Simulation summary

[DFT (r2SCAN)] monoclinic SrMg3Si2 (C2/m): Fermi-level DOS projected onto Sr 4d orbitals (per eV per Sr atom) = 0.25, Fermi-level DOS projected onto Si 3p orbitals (per eV per Si atom) = 0.60
[r2SCAN+U] cubic perovskite KMnF3 (Pm-3m): maximum integrated spin magnetization within an atomic sphere = 4.23 Bohr magnetons; vs experimental value: ordered moment 5.1 μB (perovskite, for Mn, neutron diffraction)
[DFT-PBEsol] CrCd3Te4 (P-43m), on the lattice of CrCu3Te4: magnetic moment = 0.50 μB per atom
[DFT (r2SCAN)] tetragonal Ga5Al4 (I4/mmm): Fermi-level DOS projected onto Ga 4s orbitals (per eV per Ga atom) = 0.13, Fermi-level DOS projected onto Ga 4p orbitals (per eV per Ga atom) = 0.25, Fermi-level DOS projected onto Al 3p orbitals (per eV per Al atom) = 0.22